With r2SCAN, we obtain for BeP2 (space group P4_12_12) a heat capacity at 50 K and constant volume of 4.2 J/(mol K), a heat capacity at 100 K and constant volume of 17.1 J/(mol K), a heat capacity at 200 K and constant volume of 41.1 J/(mol K), a heat capacity at 298 K and constant volume of 54.9 J/(mol K), a heat capacity at 600 K and constant volume of 68.7 J/(mol K) and a heat capacity at 1000 K and constant volume of 72.6 J/(mol K).
Calculations on ZnO (space group P6_3mc) with r2SCAN yield a heat capacity at 50 K and constant volume of 8.0 J/(mol K), a heat capacity at 100 K and constant volume of 18.2 J/(mol K), a heat capacity at 200 K and constant volume of 32.2 J/(mol K), a heat capacity at 298 K and constant volume of 39.8 J/(mol K), a heat capacity at 600 K and constant volume of 47.0 J/(mol K) and a heat capacity at 1000 K and constant volume of 48.8 J/(mol K). In the lab, ZnO (wurtzite, P63mc) shows a heat capacity of 40.2 J/(mol K) (298 K).
Calculations on Ca2HfIr4Ge3 (space group P-4m2) with r2SCAN yield an energy above hull (E_hull) of 22 meV/atom, an energy of cohesion of 5.85 eV/atom, a density of states at the Fermi level of 0.43 per eV per atom, a Sommerfeld parameter γ from the bare DOS at EF of 10.0 mJ/(mol K²), a mass per unit volume of 11.07 g/cc and an energy of formation including the spin-orbit interaction of -0.767 eV/atom.
With r2SCAN+rVV10, we obtain for amorphous Si24.7Te8.7O66.7 (remark: a learned potential made the glass) a vibrational entropy at 300 K of 2.01 k_B per atom and a ZPVE of 93.5 meV/atom.
With r2SCAN, we obtain for MgZr3 (space group I4/mmm) an energy above hull (E_hull) of 51 meV/atom, an energy of cohesion of 4.66 eV/atom, a density of states at the Fermi level of 0.79 per eV per atom, a Sommerfeld parameter γ from the bare DOS at EF of 7.48 mJ/(mol K²) and a mass per unit volume of 5.51 g/cc.
Calculations on Ni2Cu3 (space group P4_132) (double counting: fixed, bands: pbesol, kelvin: 600) with PBEsol+DMFT at 600 K with a fixed double counting yield a magnetic-ion character at the poorer band edge in DMFT, set to 0 if gapless or if a wide band determines the gap of 0.00 % and an electronic heat capacity coefficient by DMFT of 11.5 mJ/(mol K²).
Calculations on ZrAgGa2 (space group P4/mmm) with r2SCAN yield an energy above hull (E_hull) of 72 meV/atom, an energy of cohesion of 3.97 eV/atom, a density of states at the Fermi level of 0.33 per eV per atom, a Sommerfeld parameter γ from the bare DOS at EF of 3.08 mJ/(mol K²) and a mass per unit volume of 8.03 g/cc.
With r2SCAN, we obtain for MgZn2N2 (space group P-3m1) a heat capacity at 50 K and constant volume of 19.0 J/(mol K), a heat capacity at 100 K and constant volume of 48.0 J/(mol K), a heat capacity at 200 K and constant volume of 85.0 J/(mol K), a heat capacity at 298 K and constant volume of 102.0 J/(mol K), a heat capacity at 600 K and constant volume of 118.0 J/(mol K) and a heat capacity at 1000 K and constant volume of 122.0 J/(mol K).